DFT results

With DFT (PBEsol), we obtain for tetragonal intermetallic InTiGa2 (P4/mmm, no. 123) a volume of 17 Å³ per atom.
With r²SCAN+rVV10, we obtain for monoclinic InCmCl6 (C2, no. 5) an other spins edge below the valence band top of 0.52 eV and an other spins edge above the conduction band bottom of 0.01 eV.
With r²SCAN+U, we obtain for Li2MnIrO6 (C2) an energy above hull of 75 meV/atom, a density of 5.72 g/cm³ and a formation energy with spin-orbit coupling of -1.576 eV/atom.
Calculations on monoclinic CeSeCl (P2_1/c, no. 14) with r²SCAN+rVV10 yield a mean Bader basin volume (Ce) of 20.9 Å³, a mean Bader basin volume (Se) of 35.1 Å³ and a mean Bader basin volume (Cl) of 32.0 Å³.
With DFT (r2SCAN), we obtain for monoclinic MgTa6C3S6 (C2/m, no. 12) an absorption of a small sphere in water (400 to 700 nm) of 13 μm²/μm³ and an absorption of a small sphere in water (700 to 1350 nm) of 13 μm²/μm³.
Calculations on NdBi2O4Br (P4/mmm) (at 600 K) with DFT (r2SCAN) yield a frequency below which heat is carried in 100 nm grains (50%) of 62 cm-1 and a frequency below which heat is carried in 100 nm grains (90%) of 323 cm-1.
With DFT (r2SCAN), we obtain for a substitutional Sn impurity at the Al site (next to 12 Al) in rhombohedral intermetallic Cu2Al5 (R-3m, no. 166) (1 in 35) a lattice constant a of 2.799 Å, a lattice constant c of 45.43 Å, a mean distance from the doped site to its 12 nearest neighbours of 2.893 Å and a change in volume per atom of 1.451 %.
Calculations on monoclinic C2H6Cl4STe (P2_1/c, no. 14) with r²SCAN+rVV10 shifted to the HSE06 gap yield a refractive index at long wavelengths of 2.06, an electronic permittivity of 4.23, a refractive index at 589 nm of 2.18, a birefringence at long wavelengths of 0.097, a birefringence at 589 nm of 0.151 and a Abbe number of 10.
With DFT (r2SCAN), we obtain for trigonal lithium magnesium oxide LiMgO (P-3m1, no. 164) a volume of 14 Å³ per atom.
With PET-OMat-S (machine-learned potential), we obtain for LaScSe2 (P4/mmm) an elastic constant C44 of 7.13 GPa and a Poisson's ratio (Hill average) of 0.356.
Calculations on rhombohedral gallium(III) fluoride with revPBE+D3 yield a calculated band gap of 4.9 eV. In the lab, GaF3 (R-3c) shows a band gap of 9.6 eV (rhombohedral).
With DFT (r2SCAN), we obtain for orthorhombic intermetallic Sr2PdGa5 (Cmcm, no. 63) a mean Bader charge (Sr) of 1.36 e, a mean Bader charge (Pd) of -1.04 e and a mean Bader charge (Ga) of -0.33 e.
With r²SCAN+rVV10, we obtain for monoclinic intermetallic SrBi2 (P2_1/m, no. 11) a states at Fermi level with spin-orbit coupling of 0.32 per eV per atom.
Calculations on a (11-24) slab of hexagonal tantalum niobium sulfide Ta3NbS6 (P6_322, no. 182) with r²SCAN+rVV10 yield a surface energy of 1.6 J/m².
Calculations on orthorhombic Ba3AlHO4 (Pnma, no. 62) with DFT (r2SCAN) yield a mean Bader charge (Ba) of 1.52 e, a mean Bader charge (Al) of 2.52 e, a mean Bader charge (O) of -1.59 e and a mean Bader charge (H) of -0.72 e.
Calculations on tetragonal tantalum palladium silver carbide Ta8Pd36Ag4C (P4mm, no. 99) (no spin) with DFT (r2SCAN) yield a volume of 15 Å³ per atom.
With GW (G0W0@r²SCAN), we obtain for orthorhombic potassium metaniobate (+3.38% shear strain between [001] and [100]) a calculated smallest direct gap of 4.581 eV.
With DFT (r2SCAN), we obtain for hexagonal zirconium antimonide Zr5Sb4 (P6_3/mcm, no. 193) a compliances at 0 K (S11 + S12) of 4.39 1/TPa, a compliances at 0 K (S13) of -1.44 1/TPa and a compliances at 0 K (S33) of 5.98 1/TPa.
With DFT (r2SCAN), we obtain for tetragonal niobium vanadium gold nitride Nb2VAuN (P4/mmm, no. 123) a permittivity at 633 nm (ε1) of 7.9 and a permittivity at 633 nm (ε2) of 23.
With DFT (r2SCAN), we obtain for tetragonal intermetallic La5AgZn4 (P4/mmm, no. 123) a states at the Fermi level of 0.92 per eV per atom.
With r²SCAN shifted to the HSE06 gap, we obtain for rhombohedral calcium bismuth oxide CaBi2O4 (R3m, no. 160) a refractive index at long wavelengths of 2.32, an electronic permittivity of 5.36, a refractive index at 589 nm of 2.46, a birefringence at long wavelengths of 0.014, a birefringence at 589 nm of 0.010 and an onset of direct absorption at 1 per μm of 2.94 eV.
With r²SCAN with spin–orbit coupling, we obtain for valence-band holes in monoclinic Ba2SiTe4 (P2_1/m, no. 11) a Seebeck coefficient at 600 K (doping 1e+18 per cm³) of 555 μV/K, a Seebeck coefficient at 600 K (doping 1e+19 per cm³) of 359 μV/K, a Seebeck coefficient at 600 K (doping 1e+20 per cm³) of 179 μV/K and a Seebeck coefficient at 600 K (doping 1e+21 per cm³) of 56 μV/K.
Calculations on tetragonal barium silver aluminum germanide Ba2AgAl4Ge3 (P-4m2, no. 115) with DFT (r2SCAN) yield a states at the Fermi level of 0.29 per eV per atom.
With DFT (r2SCAN), we obtain for orthorhombic tantalum nickel phosphide TaNiP2 (Pnma, no. 62) a states at the Fermi level per eV per atom of its element (Ta 5d) of 0.30, a states at the Fermi level per eV per atom of its element (Ni 3d) of 0.34 and a states at the Fermi level per eV per atom of its element (P 3p) of 0.15.